Calculated properties

ZnTbRbTe3 (Cmcm, #63) by r²SCAN+rVV10 and r²SCAN => Fröhlich coupling constant α for holes 1.57, E_bind of the hole polaron 27 meV, effective mass of the hole polaron 0.57 mₑ, mean LO phonon frequency ωLO 17 meV
ZrCuSi2 (P4/nmm), Li substituting for Cu, 1 in 8 by PBEsol => cell length a 3.674 Å, lattice parameter c 8.993 Å, ⟨d⟩ from the doped site to its 8 NNs 2.504 Å, lattice volume change on a per-atom basis 0.126 %
P4132 Mo3Al2C(100) on 4H SiC(10-10) by r²SCAN+rVV10 with HSE06 band edges (remark: this method failed a lab check: a barrier's change between two metals on one substrate) => barrier height ΦBn 1.66 eV, barrier height ΦBp 1.48 eV
amorphous Co0.83Nb0.12Ta0.05 by r²SCAN (remark: a learned potential made the glass; some cells are partly ordered) => density ρ 9.53 g/cm^3
RhVO4 (rhodium orthovanadate) (Cmcm, #63), (110) facet, V termination above O, from the bulk band edges by HSE06 => surface ionization potential (IP) 9.16 eV
AgSnF5 (C2/c) by r²SCAN => silver 4d occupation number per atom 9.9, barycentre of the filled part of the Ag 4d band referenced to the valence band edge Ev -0.63 eV, tin 5s occupation number per atom 0.5, barycentre of the filled part of the Sn 5s band referenced to the valence band edge Ev -8.27 eV, tin 5p occupation number per atom 0.6, barycentre of the filled part of the Sn 5p band referenced to the valence band edge Ev -5.79 eV
AgRhSr2N (P4/mmm, #123) by r²SCAN => unscreened intraband plasma energy 4.50 eV, smallest eigenvalue of the unscreened plasma frequency tensor 2.84 eV, energy of the lowest-lying plasmon 9.78 eV, LSPR quality factor −ε′/ε″ (λ = 633 nm) 0.18, solar absorptance of an opaque sample 47 %, fraction of daylight transmitted by a 10-nm-thick film 38 %
C13H9BrOS (P21, #4) by r²SCAN+rVV10 => average partial charge on carbon by Bader partitioning 0.01 e, average partial charge on hydrogen by Bader partitioning 0.09 e, average partial charge on oxygen by Bader partitioning -1.20 e, average partial charge on sulfur by Bader partitioning 0.28 e, average partial charge on bromine by Bader partitioning -0.09 e
PtSrGe2 (Cmcm, #63) by r²SCAN => first-neighbor distance r(Pt–Ge) 2.48 Å, first-neighbor distance r(Sr–Ge) 3.30 Å
Sr(NO3)2 (strontium dinitrate) (Pa-3, #205) by r²SCAN shifted to the HSE06 gap => refractive index in the long-wavelength limit 1.64, optical permittivity ε_opt 2.69, 589 nm refractive index 1.66, νd 41, optical absorption edge at 1 μm⁻¹ (direct transitions only) 5.88 eV, computed absorption onset energy minus bandgap 0.00 eV; vs observed: refractive index = 1.5665 (cubic, at 589 nm), electronic permittivity = 2.46
SnTlSrNa (F-43m, #216), 119Sn Mössbauer spectroscopy by r²SCAN => δ(Sn) relative to CaSnO3 or SnO2 2.17 mm/s, ΔEQ(Sn) 0.00 mm/s
HfPuF6 (Fm-3m, #225) by r²SCAN => heat of formation -3.84 eV/atom
Y4Co3Ga16 (P4/mmm) by r²SCAN => energy below which phonons contribute half of the electrical resistivity at 77 K 14 meV
Ga3PdMg (P21/c, #14) by r²SCAN => ρ × λ (worst axis) 25.3 ×10⁻¹⁶ Ω m²
V4O13As2 (P1, #1) by r²SCAN => oxygen 2p occupation number per atom 4.9, barycentre of the filled part of the O 2p band referenced to the valence band edge Ev -4.41 eV
amorphous aluminum silicon oxynitride (Si/(Al+Si) = 0.44, N/(N+O) = 0.05) by r²SCAN+rVV10 (remark: a learned potential made the glass; this method failed its lab check; its conductivities tend to be low) => thermal conductivity (Allen-Feldman, 100 K) 0.482 W/mK, thermal conductivity (Allen-Feldman, 150 K) 0.722 W/mK, thermal conductivity (Allen-Feldman, 200 K) 0.899 W/mK, thermal conductivity (Allen-Feldman, 250 K) 1.03 W/mK, thermal conductivity (Allen-Feldman, 400 K) 1.26 W/mK, thermal conductivity (Allen-Feldman, 500 K) 1.33 W/mK